Computed values

RhPt3Sn2 (Pmc2_1) by r2SCAN meta-GGA → formation enthalpy -0.38 eV per atom
SrCuInP2 (C2/m) by r2SCAN meta-GGA → formation enthalpy -0.63 eV per atom
Li5Ir6Al (Immm) by PET-OMat-S (machine-learned potential) → formation enthalpy -0.07 eV per atom
Sc3Co8Sn (P3m1) by r2SCAN meta-GGA → formation enthalpy -0.23 eV per atom
La3Mg4Rh4 (Immm) by r2SCAN meta-GGA → formation enthalpy -0.56 eV per atom
Sr7CdGa16Te16Se16 (P2) by HSEsol → formation enthalpy -0.96 eV per atom
Sc2Pt2Al3Ge (Cm) by r2SCAN meta-GGA → formation enthalpy -1.00 eV per atom
Y2GeBr2 (R-3m) by HSE06+D3(BJ) → formation enthalpy -1.81 eV per atom